First-principles data

Within r2SCAN+rVV10, TlCuTiTe3 (space group P21/m) is found to have a volume of the conventional unit cell of 324.1 Å³ and a number of atoms in the cell of 12. Within HSE06+D3, MgCuAs (space group Pnma) is found to have a volume of the conventional unit cell of 184.7 Å³, a number of atoms in the cell of 12 and a volume per atom of 15.39 Å³. Within r²SCAN, Mn6BGe2 (space group P-62m) is found to have a volume of the conventional unit cell of 115.2 Å³ and a number of atoms in the cell of 9. CsPaSe3 (space group P63/mmc) was studied in HSEsol, where its volume of the conventional unit cell (Z = 6) equals 1017 Å³.